Simulation summary

## I-4 Ni3P(110) on R-3m RbHoS2(10-14)
r2SCAN+rVV10 results
shortest distance across: 2.24 Å
interface dipole: 1.68 eV

## WB/InGaP₂(001) metal-semiconductor junction
r2SCAN with HSE06 band edges results
remark: this method failed its lab check
electron barrier: 0.89 eV
hole barrier: 0.84 eV

## Sc₄PtGa₁₂ [Im3̄m]
r²SCAN results
reflectance (450 nm): 54 %
reflectance (550 nm): 60 %
reflectance (633 nm): 60 %
reflectance (650 nm): 60 %

## Cs₃U₂SCl₁₀ [I4/mmm]
r2SCAN+U results
mean electron mass: 9.70 m_e

## WMo₄Si₃ [I4/mcm]
r²SCAN results
states at the Fermi level per eV per atom of its element (W 5d): 0.46
states at the Fermi level per eV per atom of its element (Mo 4d): 0.79
states at the Fermi level per eV per atom of its element (Si 3p): 0.063

## C₁₀H₆BrN₃S [P1̄]
r2SCAN+rVV10 results
electrons per atom (filled shells, S 3p): 3.7
band centre from the valence band top (filled shells, S 3p): -3.96 eV
electrons per atom (filled shells, Br 4p): 5.0
band centre from the valence band top (filled shells, Br 4p): -3.18 eV

## HfRuRhGa [F4̄3m]
r²SCAN results
wavelength (dip in reflectance): 440 nm
reflectance (dip in reflectance): 39 %

## CaIrZnIn [C2/m]
r²SCAN results
shear modulus: 25.9 GPa
Young's modulus: 68.5 GPa
Poisson ratio: 0.32
density: 8.19 g/cm³
hydrostatic bulk modulus: 61.5 GPa
universal anisotropy index: 1.4

## V₄O₉ [Pnma], uniaxially strained by +1.5% along [010]
r²SCAN results
longest distance from O to its first shell of neighbours: 2.000 Å
mean transverse strain: -0.777 %

## Ag₃Sc₃ZrS₈ [R3̄m]
r2SCAN + spin-orbit coupling results
undoped conductivity over relaxation time (900 K): 0.0027 ×10¹⁸ per Ω m s

## GaAl₃P₄ [P4̄3m]
r²SCAN results
mean phonon frequency (Ga): 175 cm-1
mean phonon frequency (Al): 313 cm-1
mean phonon frequency (P): 309 cm-1

## FeCo2AlC [P4/mmm], +1% biaxial strain in the (100) plane
r²SCAN results
net moment: 0.8 μB/atom

## Rh(111) [Fm3̄m] on KYS₂(0001) [R3̄m]
r2SCAN+rVV10 with HSE06 band edges results
remark: this method failed a lab check: a barrier's change between two metals on one substrate
electron barrier: 2.94 eV
hole barrier: 0.31 eV

## Cd₂SSe [P4̄m2]
LDA results
volume: 25 Å³/atom

## Ti₄GaAl [P4/mmm]
r²SCAN results
mean Bader charge (Ga): -1.26 e
mean Bader charge (Al): -1.03 e

## Sc10Ga3Bi3 [P-62m]
r²SCAN results
electrons per atom (filled shells, Sc 3d): 1.8
band centre from the Fermi level (filled shells, Sc 3d): -1.47 eV
electrons per atom (filled shells, Ga 4s): 1.3
band centre from the Fermi level (filled shells, Ga 4s): -6.21 eV
electrons per atom (filled shells, Ga 4p): 2.9
band centre from the Fermi level (filled shells, Ga 4p): -1.71 eV

## Ca₃CuAg [P2₁/m]
r²SCAN results
states at the Fermi level per eV per atom of its element (Ca 3d): 0.54
states at the Fermi level per eV per atom of its element (Cu 3d): 0.058
states at the Fermi level per eV per atom of its element (Ag 4d): 0.025

## Imm2 Cu2GeTe3(010) on F-43m AlSb(110)
r2SCAN+rVV10 results
shortest distance across: 2.54 Å
interface dipole: -0.249 eV

## Cs2CrCl4 [I4/mmm]
r2SCAN+U+rVV10 results
net moment: 0.6 μB/atom

## I41/amd Sn(110) on P63/mmc MoS2(0001)
r2SCAN+rVV10 results
remark: this method failed a lab check: work of separation
work of separation: 0.38 J/m²

## BeSnSb2 [I-42d], (110) surface, ending in Sb over BeSn
r2SCAN+rVV10 results
outer atoms move out from slab middle (Sb): 0.11 Å

## VAlGe [P4/nmm]
r²SCAN results
plasma frequency: 2.77 eV
rms Fermi velocity: 2.88 ×10⁵ m/s
resistivity times mean free path: 19.7 ×10⁻¹⁶ Ω m²
lowest plasma frequency: 1.80 eV
highest plasma frequency: 3.15 eV
resistivity times mean free path along best axis: 15.5 ×10⁻¹⁶ Ω m²

## Cs₂MoS₄ (caesium tetrathiomolybdate) [Pnma]
r2SCAN+rVV10 results
bulk modulus: 17 GPa

## NaIn₂GaBr₄ [P2/m], cell parameters taken from NaIn₂GaI₄
GGA-PBEsol results
theoretical smallest direct gap: 1.683 eV

## Sb₄Se₅S [P2₁/m]
r2SCAN+rVV10 results
net moment: 0.0 μB/atom

## F-43m GaAs(110) on I41/amd HfSiO4(101)
r2SCAN+rVV10 results
work of separation: 0.532 J/m²
shortest distance across: 1.98 Å
interface dipole: 0.437 eV

## Ni3AuP8 [R-3]
r²SCAN results
mean Bader basin volume (Ni): 10.5 Å³
mean Bader basin volume (Au): 17.5 Å³
mean Bader basin volume (P): 15.4 Å³

## Pa₅PuN₆ [C2/m]
r²SCAN results
site moments (Pu): 4.27 μB

## SrGaPO [P63mc]
r²SCAN results
bulk modulus: 73 GPa

## C16H12Br2CuN8 [P-1]
r2SCAN+rVV10 results
energy above hull: 325 meV/atom
cohesive energy: 4.97 eV/atom
density: 2.05 g/cm³

## Zr₃Al₂ [P4₂/mnm], (1 0 0) face, 3.8 Å thick
HSE results
remark: doubtful: it includes the strain energy of another functional's geometry
surface energy: 2.1 J/m2

## Cs₂NaAlI₆ [P3̄m1]
r²SCAN results
volume: 44 Å³/atom